DFT results

At the r2SCAN level, the (0 1 0) face of AsPtSb in Pca2$_1$ shows a surface ionization potential of 5.12 eV. At the MVS level, isoferroplatinum (FePt$_3$) (remark: not the ground state) shows a calculated energy gap of 0.00 eV. According to r2SCAN, BaO$_4$Pd$_3$ in Pm$\bar{3}$n has an imaginary part of the dielectric constant due to interband transitions at 0.5 eV of 18, an imaginary part of the dielectric constant due to interband transitions at 0.75 eV of 11, an imaginary part of the dielectric constant due to interband transitions at 1 eV of 20, an imaginary part of the dielectric constant due to interband transitions at 1.25 eV of 14, an imaginary part of the dielectric constant due to interband transitions at 1.5 eV of 16 and an imaginary part of the dielectric constant due to interband transitions at 2 eV of 7.4. At the r2SCAN level, Sr2B5O9(OH) in P21/c shows an average QTAIM charge of Sr of 1.69 e, an average QTAIM charge of H of 0.56 e, an average QTAIM charge of B of 2.43 e and an average QTAIM charge of O of -1.61 e. At the r²SCAN+rVV10 level, Ga2GeTe4 in I-4 shows an effective hole mass parallel to the ab plane of 0.37 m₀ and a c-axis hole mass m$_h$,c of 2.7 m₀. According to r²SCAN+U+rVV10, CrFO in Cmcm (remark: elastically unstable) has a density of 3.83 g cm⁻³. According to r²SCAN with HSE06 band edges, Al on Mg's site in MgBeSi2P4 in I-4 has a (+1/0) charge transition level above the VBM of 1.93 eV and a (+1/0) charge transition level below the CBM of 0.05 eV. According to LDA, As$_2$SSe$_2$ in R$\bar{3}$m (-3% isotropic strain within the (0001) plane) has a cell volume per atom of 20.2 Å³ per atom. At the r2SCAN level, AuCuZr$_2$ in Pmma shows a density of states at the Fermi energy including spin-orbit interaction of 0.56 per eV per atom. At the r2SCAN level, As$_2$AuSc$_6$Se$_3$ in C2/m shows an average QTAIM atomic volume of Sc of 11.3 Å³, an average QTAIM atomic volume of Au of 32.2 Å³, an average QTAIM atomic volume of As of 30.0 Å³ and an average QTAIM atomic volume of Se of 29.6 Å³. According to r2SCAN, FrLiSO3·2H2O in Cm has a H 1s PDOS per atom integrated over occupied states of 0.4, a normalized first moment of the occupied H 1s projected density of states about the VBM of -7.77 eV, a S 3p PDOS per atom integrated over occupied states of 2.1, a normalized first moment of the occupied S 3p projected density of states about the VBM of -5.08 eV, an O 2p PDOS per atom integrated over occupied states of 5.0 and a normalized first moment of the occupied O 2p projected density of states about the VBM of -3.86 eV. According to r²SCAN+rVV10, Bi$_5$InNb$_3$ in P6/mmm has a volume-specific absorption cross-section σ$_{abs}$/V of a small sphere in H₂O (400–700 nm) of 12 μm²/μm³ and a volume-specific absorption cross-section σ$_{abs}$/V of a small sphere in H₂O (700–1350 nm) of 5.0 μm²/μm³. At the PET-OMat-S (machine-learned potential) level, Hf4Ge4Se3S in I4mm shows a formation energy per atom of -0.95 eV per atom. According to r2SCAN, Heusler CuNi$_2$Sn (applied [110]–[001] shear of +1.5%) has a near-Fermi-level density of states (DOS, window half-width ≈ 0.2 eV) of 0.519 states/eV per atom, a mean carrier speed at the Fermi energy of 6.459 10⁵ m/s, a strain energy of 0.874 meV per atom and a τ of 1.457 GPa. According to r2SCAN, HoNiSn$_2$ in Pnma has an electronic DOS at the Fermi energy of 0.32 per eV per atom. According to r²SCAN+U, O$_{11}$U$_2$Y$_4$ in C2 has a hole effective mass along b of 8.7 m₀ and a m$_h$* at 5° from [10$\bar{1}$] of 19 m₀. At the r²SCAN+rVV10 with HSE06 band edges level, the bismuth dioxide (100) [C2/c]/Cu$_3$VS$_4$(100) [P$\bar{4}$3m] interface shows a valence-band offset (BiO$_2$ minus Cu$_3$VS$_4$) of -1.29 eV and a conduction-band offset (BiO$_2$ minus Cu$_3$VS$_4$) of -0.985 eV. According to r²SCAN+rVV10 with HSE06 band edges, a K dopant on a Ba site (KBa) in BaIn$_2$Se$_4$ in Fddd (8b lattice site, (x, y, z) = (0.12, 0.12, 0.62), growth limit where this defect forms most easily) (remark: further charges may be stable) has an E$_{form}$ at the VBM (q = 0) of 0.95 eV and an E$_{form}$ at the VBM (q = -1) of 1.37 eV. According to r²SCAN+rVV10 with HSE06 band edges, F-43m TaRuSb(110) on F-43m CdSe(110) has a valence-band offset (TaRuSb minus CdSe) of 1.46 eV and a conduction-band offset (TaRuSb minus CdSe) of 1.32 eV. According to r2SCAN, C$_3$V$_4$Zn in P6$_3$/mmc has an average QTAIM charge of V of 1.39 e, an average QTAIM charge of Zn of -0.49 e and an average QTAIM charge of C of -1.69 e. At the r2SCAN level, CdNdOP in P4/nmm shows a density of 6.52 g cm⁻³ and a formation energy with respect to competing phases of 11 meV per atom. According to r2SCAN, La$_3$Ni$_8$Sr in R3m has an average QTAIM atomic volume of Sr of 15.7 Å³, an average QTAIM atomic volume of La of 19.7 Å³ and an average QTAIM atomic volume of Ni of 15.1 Å³. According to PBEsol+DMFT, AlMn$_3$Ta$_2$ in P4/mmm has a largest paramagnetic-state d-shell local moment at long times of 1.487 μ_B, a max. d-shell μ$_{inst}$ of 2.426 μ_B and a quasiparticle mass renormalization of 2.554. According to r²SCAN+U, F$_5$Fe$_3$O in Pmn2$_1$ has a spacing between the uppermost valence band and the next one of like spin of 0.21 eV.